Computed values

1. In1 La2 Rh1 (space group P4/mmm): r2SCAN+rVV10 unit-cell volume (4 atoms) 105.5 Å³
2. ordered Ga$_{0.8}$Al$_{0.2}$Sb (space group Imm2): PET-OMat-S (machine-learned potential) volume of the conventional unit cell (20 atoms) 601.2 Å³, volume per atom 30.06 Å³
3. Nb3 O8 Ta1 (space group Cmmm): MACE-MPA-0 (machine-learned potential) cell volume 292.8 Å³, number of formula units Z 2
4. Br1 O1 Sb1 (space group P2$_{1}$): r2SCAN+rVV10 volume of the unit cell 129.4 Å³, number of atoms in the cell 6
5. Ti2ZrC (space group P63/mmc): OFR2 unit cell volume 123.1 Å³, number of atoms in the cell 8, volume per atom 15.38 Å³
6. Gd1 Li1 Mg2 Mo6 O16 (space group P3m1): r2SCANh conventional cell volume (Z = 1) 297.2 Å³
7. Sr2ZnReO6 (space group I4/m): PBE cell volume V (Z = 2) 255.0 Å³
8. MgLa2Zn3 (space group P4/mmm): LDA cell volume 128.5 Å³, number of formula units Z 1
9. Rh4 W1 (space group I4/m): r2SCAN cell volume V (10 atoms) 141.2 Å³
10. Au1 Cu2 Ti1 (space group P4/mmm): PET-OMat-S (machine-learned potential) unit cell volume 58.53 Å³, number of formula units Z 1
11. 6H-SiC (space group P6$_{3}$mc): GFN1-xTB (tight binding) cell volume V 135.4 Å³, number of formula units Z 6
12. Li1 N3 Ti2 (space group C2/c): r2SCAN conventional cell volume 223.0 Å³, number of formula units Z 4
13. Cu2 Pd1 (space group I4/mmm): CHGNet 0.3.0 (machine-learned potential) unit-cell volume 78.35 Å³, number of formula units Z 2
14. Ge1 Mg2 N4 Si1 (space group I$\bar{4}$2m): r2SCAN unit-cell volume 176.5 Å³, number of formula units Z 2, volume per atom 11.03 Å³
15. Co1 Ni2 Si6 (space group Immm): PBEsol volume of the conventional unit cell (18 atoms) 228.6 Å³
16. Co2 Pd1 Pt1 (space group P3m1): PET-OMat-S (machine-learned potential) unit cell volume 53.74 Å³, number of atoms in the cell 4, volume per atom 13.44 Å³
17. Cr1 In1 Pt6 (space group P4/mmm): MACE-MPA-0 (machine-learned potential) volume of the unit cell 126.6 Å³, number of atoms in the cell 8, volume per atom 15.82 Å³
18. Cd1 Mg2 N4 W1 (space group Pmn2$_{1}$): r2SCAN unit cell volume 218.2 Å³, number of formula units Z 2, volume per atom 13.64 Å³
19. Nb1 P2 Pd2 (space group P$\bar{3}$m1): PBEsol unit-cell volume 77.05 Å³, number of formula units Z 1
20. ordered LiTa$_{0.5}$Nb$_{2.5}$O$_{8}$ (space group P1): r2SCAN cell volume V 275.6 Å³, number of atoms in the cell 24
21. Cr1 Nb6 V1 (space group I4/mmm): r2SCAN unit cell volume (16 atoms) 270.2 Å³
22. Al1 As2 Ba4 In1 Sn2 (space group Pm): vdW-DF unit cell volume 393.8 Å³, number of formula units Z 1, volume per atom 39.38 Å³
23. Hg3 Mg1 Te4 (space group R3m): PBEsol conventional cell volume (hexagonal axes) 821.3 Å³, number of formula units Z 3
24. Y2Sc2GaN5 (space group R3m): PET-OMAD-S (machine-learned potential) unit cell volume (hexagonal axes) 360.5 Å³, number of atoms in the cell 30
25. As4 Ca3 Ni4 (space group Immm): r2SCAN volume of the conventional unit cell (22 atoms) 389.0 Å³
26. Ga1 Pd1 Y1 (space group Pnma): PBE unit cell volume 239.3 Å³, number of atoms in the cell 12
27. Pd5 Zr1 (space group Cmmm): PET-OMat-S (machine-learned potential) volume of the conventional unit cell (12 atoms) 192.5 Å³, volume per atom 16.04 Å³
28. As6 B1 Ga5 (space group P31m): PBEsol unit cell volume 253.7 Å³, number of atoms in the cell 12
29. Li1 O4 Pb1 V1 (space group P2$_{1}$/m): r2SCAN+rVV10 unit cell volume 193.3 Å³, number of atoms in the cell 14
30. CuAu6Ga (space group I4/mmm): r2SCAN volume of the conventional unit cell 263.7 Å³, number of formula units Z 2
31. Mg1 O2 Zn1 (space group Pmmn): rigid-ion Morse (force field) unit cell volume 74.30 Å³, number of formula units Z 2
32. Mg1 Na6 O4 (space group P6$_{3}$mc): r2SCAN+rVV10 cell volume 284.0 Å³, number of atoms in the cell 22